DFT results

compound	symmetry	system	theory	result
rhombohedral Gd$_2$Co$_7$	-	-	r2SCAN meta-GGA	electronic DOS at the Fermi energy 0.98 per eV per atom
L10 PdCd	-	-	r²SCAN+rVV10	calculated density 10.93 g/cm^3; E$_{hull}$ (compound itself excluded from the hull) -60 meV per atom; energy of cohesion 3.36 eV per atom; D(E$_F$) 0.23 per eV per atom
tetragonal Ca$_4$La$_2$As$_3$O$_2$	I4/mmm	-	r2SCAN meta-GGA	shortest Ca–O bond length 2.33 Å; shortest La–O bond length 2.38 Å; shortest Ca–As bond length 2.99 Å; shortest La–As bond length 3.19 Å
hexagonal CuS	P6$_3$mc	(0001) in-plane biaxial strain of +2.4%	PET-OMat-S (machine-learned potential)	wavenumber of the lowest-lying optical phonon at the Brillouin zone centre (negative if imaginary) 19.10 cm^-1